Calculated properties

[GGA-PBEsol] Rb₂SeCl₄Br₂ (space group I4/mmm, no. 139): conventional cell volume = 524.4 Å³, number of formula units Z = 2
[PET-OMAD-S (machine-learned potential)] Sr₃Hg (space group Fm3̄m, no. 225): volume of the unit cell (Z = 4) = 596.3 Å³, volume per atom = 37.27 Å³
[HSE] Li₃TaO₄ (space group P6₃mc, no. 186): volume of the conventional unit cell (Z = 2) = 179.5 Å³, volume per atom = 11.22 Å³
[r²SCAN] K₂SrSnI₆ (space group P2₁/c, no. 14): unit cell volume = 881.4 Å³, number of atoms in the cell = 20